HgMnTe [P4/nmm] | hybrid DFT (HSE06) | total spin moment per formula unit: 0.00 μB
MnAl [Pm-3m] | DFT (r2SCAN) (remark: not the ground state) | total magnetic moment: 0.00 μB per formula unit
Fe2Co4Ni3Pd [P1] | DFT-PBEsol (remark: another spin order may be lower) | total spin moment per formula unit: 13.88 μB
CuGa$_2$AsSe$_2$ [I-4m2] | DFT (r2SCAN) | total spin moment per formula unit: 0.00 μB
T2-MgAl$_2$C$_2$ | DFT (r2SCAN) | magnetic moment per formula unit: 0.00 μB
TiCoCu [I4mm] | mBEEF | net moment: 0.72 μB/formula unit
YSc$_2$ [Cmcm] | DFT (r2SCAN) | net magnetic moment: 2.03 μB/formula unit
CaB6 [Pm-3m] | DFT (r2SCAN) | net magnetic moment: 0.00 μB/formula unit